Simulation summary

PET-OMAD-S (machine-learned potential) gives Ba2Al (space group C2/m) a volume of the unit cell of 540.0 Å³ and a number of formula units Z of 4.
PET-MAD-S 1.6 (machine-learned potential) predicts that GeScInSe4 (space group I-4m2) has a volume of the conventional unit cell of 339.0 Å³ and a number of atoms in the cell of 14.
r2SCAN+U+rVV10 gives Rb3Mo2Br9 (space group P63/mmc) a unit cell volume (28 atoms) of 894.3 Å³.
r2SCAN meta-GGA predicts that TaOSe (space group Cmmm) has a volume of the unit cell (12 atoms) of 198.5 Å³ and a volume per atom of 16.54 Å³.
MACE-MPA-0 (machine-learned potential) predicts that Sr3NiO4 (space group R-3c) has a volume of the unit cell (hexagonal axes) of 769.2 Å³ and a number of atoms in the cell of 48.
r2SCAN+rVV10 gives Ca3RhBi3 (space group P21/m) a cell volume (14 atoms) of 415.9 Å³.
WC gives InGa3As4 (space group Amm2) a unit cell volume of 410.2 Å³, a number of formula units Z of 2 and a volume per atom of 25.64 Å³.
r2SCAN+rVV10 gives Ba2Ni2Cu (space group R-3m) a unit cell volume (hexagonal axes, 15 atoms) of 416.1 Å³ and a volume per atom of 27.74 Å³.
r2SCAN+rVV10 gives Ta5Se8 (space group R3m) a unit-cell volume (hexagonal axes) of 802.2 Å³ and a number of atoms in the cell of 39.
BLYP gives Mg6LaTi (space group P4/mmm) (remark: not the ground state) a cell volume of 194.0 Å³, a number of atoms in the cell of 8 and a volume per atom of 24.24 Å³.
MACE-MPA-0 (machine-learned potential) gives Ag2GaBiGeO6 (space group C2) a cell volume (Z = 2) of 333.9 Å³.
PET-OMAD-S+D3(BJ) (machine-learned potential) gives K3NaLi4S4 (space group P-43m) a volume of the unit cell (12 atoms) of 271.0 Å³.
PBE+D3(BJ) predicts that WMoTe4 (space group P21/m) has a unit cell volume of 293.3 Å³ and a number of formula units Z of 2.
DFT-LDA gives PbSrSn2O6 (space group P4/mmm) a unit cell volume of 130.6 Å³ and a number of formula units Z of 1.
r2SCAN meta-GGA gives LiEuB3S6 (space group Cc) a cell volume of 907.3 Å³ and a number of atoms in the cell of 44.
r2SCAN meta-GGA gives Sr3MgGe2O8 (space group C2/c) a volume of the conventional unit cell (Z = 4) of 758.2 Å³.
DFT (PBEsol) gives Ir6GeAs (space group R-3m) a unit cell volume (hexagonal axes, 24 atoms) of 353.9 Å³ and a volume per atom of 14.74 Å³.
r2SCAN meta-GGA gives Re3Rh (space group P63/mmc) a unit cell volume (Z = 2) of 115.0 Å³.
r2SCAN meta-GGA gives Hf4PbB7 (space group P-6m2) a cell volume V (24 atoms) of 286.6 Å³.
DFT (PBEsol) predicts that ordered Ta1.5Nb0.5O5 (space group Pm) has a conventional cell volume of 243.2 Å³ and a number of atoms in the cell of 14.
r2SCAN meta-GGA predicts that W2TcIr (space group Pmm2) has a unit cell volume (Z = 1) of 60.08 Å³ and a volume per atom of 15.02 Å³.
LDA+SOC predicts that Ti5Ge (space group Cmmm) has a volume of the unit cell of 184.3 Å³ and a number of formula units Z of 2.
PBE+U gives KVO3 (space group Pbcm) a volume of the conventional unit cell (20 atoms) of 336.4 Å³.
PET-OMat-S (machine-learned potential) gives Pd3Cu3Sn2 (space group R-3m) a volume of the conventional unit cell (hexagonal axes, Z = 3) of 376.8 Å³.